DFT results

Calculations on the point defect V_Sb in tetragonal ScGeSbO₆ in P4₂nm with r2SCAN with HSE06 band edges yield a ZPL for capture of a valence-band hole (initial charge state -2) of 2.11 eV and a classical NMP hole-capture barrier (initial charge state -2) of 0.08 eV. Calculations on hexagonal Ta₂Ni₃Ga in P6₃/mmc with r2SCAN meta-GGA yield a cell volume per atom of 13.2 Å³/atom. With r2SCAN meta-GGA, we obtain for the Ge 3d core level of MoGe2 in Pnma (reference: germanium, in space group 227) a BE relative to EF of 28.93 eV, a BE shift of -0.43 eV, a core-level binding energy shift due to initial-state effects of -0.28 eV and a final-state contribution to the core-level shift of -0.15 eV. With r2SCAN with HSE06 band edges, we obtain for the point defect Al_Ge in tetragonal cadmium germanium nitride in I4̄2d (Δμ from equilibrium with the host's decomposition products) (remark: further charges may be stable) a formation energy (EF = Eg/2) of 1.80 eV. Calculations on cubic KLi₃Mn₄F₁₂ in Im3̄ with r2SCAN+U yield a Neel temperature of 55 K, a mean-field critical temperature of 76 K, a Weiss temperature of -75 K, an energy width of the spin-wave spectrum of 7.9 meV and a spin-wave velocity vsw (maximum) of 2.7 km s⁻¹. Calculations on interstitial Zn in Zn3BeS4 in I-42m (in the growth that favours it most) with r2SCAN with HSE06 band edges (remark: further charges may be stable) yield a defect formation energy ΔHD,q (q = +1, EF = EV) of 1.53 eV, a defect formation energy ΔHD,q (q = 0, EF = EV) of 4.19 eV, a defect formation energy ΔHD,q (q = -1, EF = EV) of 7.69 eV, a defect formation energy ΔHD,q (q = -2, EF = EV) of 11.15 eV and a defect formation energy ΔHD,q (q = -3, EF = EV) of 15.89 eV. With r2SCAN meta-GGA, we obtain for tetragonal La₂Au₃Al₄Sb in P4̄m2 an Im ε_inter at ħω = 0.5 eV of 64, an Im ε_inter at ħω = 0.75 eV of 37, an Im ε_inter at ħω = 1 eV of 33, an Im ε_inter at ħω = 1.25 eV of 20, an Im ε_inter at ħω = 1.5 eV of 19 and an Im ε_inter at ħω = 2 eV of 20. Calculations on trigonal B₆P₃AsSb₂ in P3m1 with r2SCAN meta-GGA yield a ρ of 4.668 g/cm³, an average nearest-neighbour interatomic distance of 2.021 Å, a lattice constant a of 3.415 Å, a c-axis length of 16.77 Å and a ⟨d⟩ from the B site to its 4 NNs of 2.095 Å. Calculations on tetragonal BaMgGa in P4/nmm (in the BaMgSi lattice) with HISS yield a computed band gap of 0.00 eV. With the study of a defect in HSE06 (with r2SCAN's lattice and size correction), we obtain for the point defect Ta_Ti in ilmenite-type zinc metatitanate in R3̄ an ionisation energy of the defect's deepest level with respect to the nearer band edge (HSE06) of 0.75 eV and an EC − ED for Ta (HSE06) of 0.75 eV. Calculations on double perovskite cesium sodium scandium chloride with HSE06 hybrid DFT yield a computed band gap of 5.54 eV. Calculations on monoclinic MnRh₄Zn₅ in C2/m with r2SCAN meta-GGA yield an E_form of -0.44 eV per atom. Calculations on cubic LiMnNiGe in F4̄3m with r2SCAN meta-GGA yield an Im ε_inter at ħω = 3 eV of 15 and an Im ε_inter at ħω = 5 eV of 12. With r2SCAN meta-GGA, we obtain for LaPdCuAl5 in Imm2 a superconducting pairing gap of 0.019 meV, a λL of 51 nm, a SC coherence length (ξ) of 5200 nm, an electronic specific heat coefficient γ including electron-phonon enhancement of 8.2 mJ/(K² mol of formula units), a density of states at the Fermi level for both spins of 0.32 per eV per atom and a plasma energy ħω_p of 4.5 eV. Calculations on LaTe(100) on top of AlGaAs₂(001) [zincblende (100)] with r2SCAN+rVV10 (remark: this method failed a lab check: work of separation) yield a work of separation of 1.06 J/m^2. Calculations on monoclinic Nb₃MoTe₈ in Pm with r2SCAN+rVV10 yield an average volume of niobium atoms by Bader partitioning of 15.7 Å^3, an average volume of molybdenum atoms by Bader partitioning of 16.8 Å^3 and an average volume of tellurium atoms by Bader partitioning of 32.3 Å^3.